DFT results

1. (0001)-oriented Ta12Ni11B10 surface (space group No. 187), spin polarization neglected: r2SCAN surface energy γ 2.5 J m⁻²
2. (33-1)-oriented Cd3Te2S surface (space group No. 9): r2SCAN surface energy γ 0.3 J m⁻²
3. (001)-oriented IrSiTe surface (space group No. 14): r2SCAN surface energy γ 1.1 J m⁻²
4. Mo2MnB2 (space group P4/mbm), (201) surface: r2SCAN surface energy γ 3.0 J m⁻²
5. (111)-oriented TiIrSbO6 surface (space group No. 102): r2SCAN (remark: may be polar) surface energy γ 1.5 J m⁻²
6. ZrTi3Mn4Fe4 (space group P-4m2), (210) surface: r2SCAN surface energy γ 2.3 J m⁻²
7. SrRuAlO6 (space group P312), (11-20) surface, 5.0 Å film: HSE06 (remark: doubtful: it includes the strain energy of another functional's geometry) surface energy γ 0.5 J m⁻²
8. (20-1)-oriented Pb8Ti15MoO40 surface (space group No. 8): r2SCAN (remark: may be polar) surface energy γ 0.8 J m⁻²
9. (010)-oriented Sb5Se surface (space group No. 44): r2SCAN+rVV10 surface energy γ 0.4 J m⁻²
10. (10-10)-oriented Zr4GaC3 surface (space group No. 194), terminated by Ga (out of Zr2GaC2) over 2 Zr (out of Zr4C2), 2 C (out of Zr2GaC2), Zr2Ga (out of Zr2GaC2), Zr2C2 (out of Zr4C2), Zr2C2 (out of Zr2GaC2) and Zr2GaC2: r2SCAN surface energy γ 1.9 J m⁻²
11. (100)-oriented GdPd2Si surface (space group No. 62), 11.0 Å thin film: SevenNet-0 (machine-learned potential) surface energy γ 1.2 J m⁻²
12. Mg2PdCu3 (space group R-3m), (20-25) surface: r2SCAN surface energy γ 1.4 J m⁻²